1. Sc6InGa in P4/mmm: r2SCAN meta-GGA average partial charge on scandium by Bader partitioning 0.80 e, average partial charge on indium by Bader partitioning -2.41 e, average partial charge on gallium by Bader partitioning -2.39 e
2. rhombohedral RbBrF<sub>6</sub> in R-3m, no. 166: r2SCAN meta-GGA average partial charge on rubidium by Bader partitioning 0.94 e, average partial charge on bromine by Bader partitioning 2.42 e, average partial charge on fluorine by Bader partitioning -0.56 e